First-principles data

| crystal | space group | method | result |
|---|---|---|---|
| triclinic IrS2 | P-1 | r²SCAN+rVV10 | interband onset 0.39 eV; sunlight absorbed by an opaque piece 59 %; daylight through a 10 nm film 27 %; width of hyperbolic range 0.00 eV; mean interband ε2 from 800 to 2500 nm 4.9 |
| monoclinic AgRhSe4 | P2/m | r²SCAN | interband onset 0.44 eV; sunlight absorbed by an opaque piece 51 %; width of hyperbolic range 0.00 eV; mean interband ε2 from 800 to 2500 nm 18 |
| triclinic RhIrSe6 | P-1 | r²SCAN | interband onset 0.35 eV; sunlight absorbed by an opaque piece 53 %; daylight through a 10 nm film 23 %; width of hyperbolic range 0.00 eV; mean interband ε2 from 800 to 2500 nm 10 |